SiAsS3 (space group C2/m); rev-vdW-DF2; unit cell volume (20 atoms) 442.2 Å³; volume per atom 22.11 Å³
Ca4Pd3PtZn2 (space group C2); r2SCAN+rVV10; unit-cell volume (Z = 2) 416.0 Å³
ullmannite-type IrSbS; r2SCAN meta-GGA; unit-cell volume 224.2 Å³; number of formula units Z 4; volume per atom 18.68 Å³
CsAuBr3 (space group I4/mcm); r2SCAN+rVV10; cell volume V 658.8 Å³; number of atoms in the cell 20
LuZrN2 (space group R-3m); r2SCAN meta-GGA; volume of the unit cell (hexagonal axes, 12 atoms) 150.5 Å³
Mn3Ge (space group Pm-3m); PET-OMat-S (machine-learned potential); volume of the conventional unit cell 48.87 Å³; number of atoms in the cell 4
RuFe2Pt (space group P4/mmm); DFT (PBEsol); unit-cell volume (4 atoms) 51.37 Å³
Ga4Se3S2 (space group C2/m); r2SCAN+D3(BJ); unit cell volume (Z = 2) 357.4 Å³
Co3Pt8 (space group C2/m); EAM (force field); unit-cell volume (Z = 2) 305.5 Å³
HgMg4S5 (space group I-4m2); rev-vdW-DF2; volume of the conventional unit cell 482.1 Å³; number of formula units Z 2
CaHf2Pt3 (space group P4/mmm); optB88-vdW; volume of the conventional unit cell (Z = 1) 119.0 Å³
BaCaAs2 (space group P-62m); r2SCAN+rVV10; volume of the conventional unit cell (12 atoms) 371.9 Å³
Cs3P6N11 (space group P4132); r2SCAN meta-GGA; unit cell volume (Z = 4) 1219 Å³
Pt3Pd4Ge4 (space group P3m1); r2SCAN meta-GGA; unit cell volume (11 atoms) 183.2 Å³
Sr5Ca5Mg2 (space group C2/m); r2SCAN meta-GGA; volume of the unit cell 1064 Å³; number of atoms in the cell 24
WVC2 (space group Pmm2); HISS; volume of the conventional unit cell (Z = 1) 38.24 Å³
Mg3InGa3 (space group C2/m); r2SCAN meta-GGA; conventional cell volume 591.1 Å³; number of formula units Z 4; volume per atom 21.11 Å³
Fr2RbFeF6 (space group Fm-3m); r2SCAN+U; unit-cell volume 806.8 Å³; number of atoms in the cell 40
Nb4CNS2 (space group P-3m1); DFT (PBE); cell volume V (Z = 1) 109.8 Å³
ScVFe4 (space group P-3m1); DFT (PBE); cell volume V 155.3 Å³; number of atoms in the cell 12
chalcopyrite cadmium silicon diphosphide; N12; cell volume (Z = 4) 328.0 Å³
LaYCu2Ni2 (space group P-3m1); r2SCAN meta-GGA; cell volume (6 atoms) 112.0 Å³
VRhNiZn (space group P4mm); r2SCAN meta-GGA; cell volume V 50.33 Å³; number of formula units Z 1
diyttrium trichloride (Y2Cl3) (space group C2/m); vdW-DF3-opt2; volume of the unit cell (Z = 4) 505.8 Å³